First-principles data

Ti4ZnB4 [Immm] | linear response in r²SCAN | electron-phonon interaction constant λ 0.22
sodium copper fluoride (Na2CuF4) [No. 14] | HSE (remark: the magnetic order is undecided) | magnetic moment 0.14 μ_B/atom
Nb10AgAu [C2/m] | GGA-PBEsol (remark: without LO-TO splitting) | ω_max(Γ) 229 cm⁻¹
C20H12FeN8Pt [No. 2], 57Fe Mössbauer spectroscopy | r²SCAN+rVV10 | Fe isomer shift δ (vs. α-Fe) 0.24 mm/s | QS(Fe) -0.39 mm/s | iron electric field gradient (Vzz) -2.31 ×10²¹ V/m² | EFG asymmetry parameter η at the Fe site 0.23
PtCoO2 (0001) covered by CuAl2 (110) | r²SCAN+rVV10 | work of separation (WoS) 6.62 J m-2 | closest atomic contact across the interface 2.48 Å | contact potential difference Φ(film) − Φ(substrate) -0.70 eV
P4/nmm LaOBr(001) on F-43m AlP(110) | r²SCAN+rVV10 | work of separation (WoS) 0.176 J m-2 | closest atomic contact across the interface 3.43 Å | interfacial dipole -0.128 eV
yttrium palladium germanide (Y2PdGe) [No. 11] | BLYP | D(E) averaged from about 0.2 eV below to about 0.2 eV above EF 0.366 states/eV per atom
BSe3Tl3 [No. 11], thallium-site lead, 4f site at (0.27, 0.56, 0.67) | HSE | (0/+) CTL above the VBM 1.23 eV | (0/+) CTL below the CBM 0.00 eV
Cu2CdSiSe4 (010) covered by Hf3Ge2 (100) | r²SCAN+rVV10 | closest atomic contact across the interface 2.35 Å | interfacial dipole -1.13 eV
Hf(CN2)2 (hafnium carbodiimide) [No. 60] | r²SCAN | formation energy per atom -0.63 eV atom⁻¹
Cu2Ga2STe3 [No. 5] | r²SCAN | crystal density 5.68 g cm⁻³ | energy above the convex hull of competing phases 31 meV atom⁻¹ | atomisation energy per atom 3.31 eV atom⁻¹
AsFO4Zr [No. 12], temperature: 600 K | r²SCAN | cubic force at classical thermal amplitudes (% of harmonic) 19 | % of heat-carrying phonon scattering from 4ph processes 23 | percent of lattice heat conduction due to interband phonon tunneling 27
HfAgGa [P-6m2] | rev-vdW-DF2 | B0 118 GPa
AsCs4P3Si2 [No. 8] | r²SCAN+D4 | direction-averaged hole mass mh (harmonic mean) 0.809 mₑ
melt-quenched amorphous Si23Te77 | r²SCAN+rVV10 (remark: a learned potential made the glass) | average BEC of Si 1.89 e | average BEC of Te -0.56 e
TaCo3Zn2 intermetallic [No. 65] | r²SCAN | B0 168 GPa